First-principles data

formula, space group, system, theory, remark, calculated VBM–CBM gap [eV], measured
chalcopyrite zinc germanium diarsenide, -, "(100) biaxial strain, ε_∥ = +3%, ε_⊥ = 0", AM05, -, 0.0, "unstrained ZnGeAs2 (chalcopyrite, I-42d): band gap 1.15 eV (300 K)"
tetragonal Ti₂VO₆, "P4₂/mnm, No. 136", -, HSE, -, 2.8, -
hexagonal tungsten mononitride, "P6̄m2, No. 187", -, HSE, -, 0.0, -
tetragonal K₂Ba₂BiSb, "P4̄m2, No. 115", "(2,2) superlattice", HSE, -, 1.4, -
cubic K₆BaBr₈, "Fm3̄m, No. 225", -, HSE, -, 5.8, -
rhombohedral EuZrSb₂, "R3̄m, No. 166", -, HSE, -, 0.0, -
tetragonal CsBe₄As₃, "P4/mmm, No. 123", -, GGA-PBEsol, -, 0.4, -
orthorhombic WSi₃C₄, "Amm2, No. 38", (001)-plane biaxial strain: -3%, LDA, -, 0.0, -
BaAu2In, R-3m, -, optB88-vdW, -, 0.0, -
monoclinic Sr₂YBiO₂Te₃, "Cm, No. 8", (001)-plane biaxial strain: +2.4%, HSE, -, 2.4, -
rhombohedral Zn₄MnSe₅, "R3m, No. 160", -, HSE, -, 2.5, -
rhombohedral In₆GaP₇, "R3, No. 146", -, HISS, -, 2.0, -
monoclinic Ge₂STe, "Pm, No. 6", -, LDA (VWN), doubtful: the gap is so narrow that the bands may be crossed or inverted, 0.0, -
monoclinic La₂ONBr, "C2/m, No. 12", -, HSE, -, 3.1, -
W3Al2GeSi3, C2, -, r²SCAN, -, 0.0, -
Ca2MgMnSe4, P2/m, -, HSE, -, 2.9, -
Ba3Fe2Ta6O21, C2/c, -, HSE, -, 3.7, -
TaMo8, I4/mmm, +0.75% shear strain between [001] and [100], HSE, -, 0.0, -
rhombohedral GaAl₄Sb₅, "R3m, No. 160", -, HSE, -, 1.3, "Al0.8Ga0.2Sb (alloy, F-43m): band gap 1.49 eV (300 K, cast ingot, p-type 8.6e17 to 2.8e18 cm-3, optical)"
monoclinic Cs₃LaAc₂Te₆, "C2/m, No. 12", -, HSE, -, 2.4, -
monoclinic Mg₄RhBi, "C2/c, No. 15", -, r²SCAN, -, 0.0, -
rhombohedral In₂BiS, "R3̄m, No. 166", -, WC, -, 0.0, -
monoclinic Na₂ErYTe₄, "P2/m, No. 10", -, r²SCAN+rVV10, 4f levels left out, 1.5, -
In2CoNiSb2, R3m, -, HSE, -, 0.0, -